HfAg5 (P4/mmm) / r2SCAN+SOC / density of states within about 0.2 eV of the Fermi level: 0.523 states/eV per atom
Ca<sub>3</sub>IrO<sub>6</sub> (No. 148), Ca 2p level, reference: calcium, in space group 225 / r2SCAN meta-GGA / binding energy from the valence band top: 343.92 eV / binding energy shift: -2.28 eV / initial state part of the shift: -4.52 eV / screening part of the shift: 2.24 eV
CoNi<sub>2</sub> (No. 63) / r2SCAN meta-GGA / shear modulus: 97 GPa / Young's modulus: 253 GPa
RbRe<sub>2</sub>O<sub>2</sub>F<sub>9</sub> (No. 13) / HSE06 hybrid DFT / calculated least direct gap: 3.19 eV